Crystal  Space group  System  Functional  Computed CBM − VBM energy difference with spin-orbit interaction (negative for overlap) [eV]
cubic TlCs2SbBr6  No. 225  temperature: 300, doping: 18  r2SCAN's bands with HSE06's correction to the gap (with spin-orbit coupling)  1.12
tetragonal lead bismuth oxyiodide  No. 123  temperature: 300, doping: 20  r2SCAN's bands with HSE06's correction to the gap (with spin-orbit coupling)  1.43